DFT results

We ran DFT (r2SCAN) on BaMg2Cu3 (Cmmm) and found that its formation enthalpy is 0.0 eV atom⁻¹.
When CaSc4P4 (I4/mmm) is calculated with DFT (r2SCAN), the formation enthalpy is -1.5 eV atom⁻¹.
When BaEr2Si3O10 (P21/m) is calculated with DFT (r2SCAN), the formation enthalpy is -3.5 eV atom⁻¹.
We ran DFT (PBEsol) on Ba4AgPbP (P4/mmm) and found that its formation enthalpy is -0.6 eV atom⁻¹.
When Zn4P6ON12 (I-43m) is calculated with DFT (r2SCAN), the formation enthalpy is -0.7 eV atom⁻¹.
We ran DFT (r2SCAN) on Sr3Ag2Ge2Te (P63/mmc) and found that its formation enthalpy is -0.8 eV atom⁻¹.
We ran DFT (r2SCAN) on Ca3AlN3 (P21/c) and found that its formation enthalpy is -1.2 eV atom⁻¹.
When TiNb (Pm-3m) is calculated with DFT (r2SCAN), the formation enthalpy is 0.1 eV atom⁻¹.
When KCe(BO3)(TeO3) (R3) is calculated with r2SCAN+rVV10, the formation enthalpy is -2.4 eV atom⁻¹.
When NaLaHgF6 (P3) is calculated with r2SCAN+rVV10, the formation enthalpy is -3.2 eV atom⁻¹.
We ran PW91 on fluorite-type PtSn2 (Fm-3m) and found that its formation enthalpy is -0.4 eV atom⁻¹.
When TaRhRu2 (P4/mmm) is calculated with RPBE, the formation enthalpy is -0.3 eV atom⁻¹.
We ran DFT (r2SCAN) on TlAg(CN)2 (P4/mmm) and found that its formation enthalpy is 0.3 eV atom⁻¹.
When KB3O5 (Cm) is calculated with r2SCAN+rVV10, the formation enthalpy is -2.6 eV atom⁻¹. In the lab, K2B6O10 (phase not stated) shows a formation enthalpy of -1107.4 kcal/mol (polycrystal, 298 K, solution calorimetry).
When TiInN2 (P4/nmm) (2/2 superlattice) is calculated with DFT (PBE), the formation enthalpy is -0.6 eV atom⁻¹.
We ran DFT (PBE) on HfSiO4 (Pmma) and found that its formation enthalpy is -3.0 eV atom⁻¹. Experimentally, HfSiO4 (hafnon (zircon structure), I41/amd) has a formation enthalpy of -2050.6 kJ/mol (298 K, drop solution calorimetry).